{"formula": "In3P2Sb", "sg": "I-4m2", "xc": "PET-OMat-S (machine-learned potential)", "cell volume [Å³]": 355.2, "number of atoms in the cell": 12, "volume per atom [Å³]": 29.60}
{"formula": "delta-NbNi3", "xc": "rVV10", "cell volume [Å³]": 101.0, "number of formula units Z": 2}
{"formula": "TiTaH3", "sg": "P4/nmm", "xc": "r2SCAN meta-GGA", "cell volume (Z = 2) [Å³]": 84.00}
{"formula": "NiAg4", "sg": "C2/m", "xc": "SevenNet-0 (machine-learned potential)", "cell volume (Z = 2) [Å³]": 165.4, "volume per atom [Å³]": 16.54}
{"formula": "CsRbScAgF6", "sg": "R3", "xc": "HSE06 hybrid DFT", "cell volume (hexagonal axes) [Å³]": 545.7, "number of atoms in the cell": 30}
{"formula": "RbTl3O5", "sg": "Pnma", "xc": "r2SCAN meta-GGA", "cell volume [Å³]": 607.0, "number of formula units Z": 4}
{"formula": "antifluorite K2S", "xc": "r²SCAN+D3(BJ)", "cell volume [Å³]": 396.4, "number of formula units Z": 4}
{"formula": "Ca3Y2LuRh6", "sg": "Cmmm", "xc": "HSE06 hybrid DFT", "cell volume (24 atoms) [Å³]": 472.9}
{"formula": "PtSn", "sg": "Pm-3m", "xc": "DFT (PBEsol)", "cell volume [Å³]": 36.85, "number of atoms in the cell": 2, "volume per atom [Å³]": 18.42}
{"formula": "PtPdTe3S", "sg": "P3m1", "xc": "rev-vdW-DF2", "cell volume (Z = 1) [Å³]": 142.3, "volume per atom [Å³]": 23.72}
{"formula": "Ba2SrTa2O8", "sg": "R-3m", "xc": "PET-OMat-S+D3(BJ) (machine-learned potential)", "cell volume (hexagonal axes) [Å³]": 674.4, "number of atoms in the cell": 39}
{"formula": "VW4Si10", "sg": "Fmmm", "xc": "DFT (PBEsol)", "cell volume [Å³]": 792.4, "number of formula units Z": 4}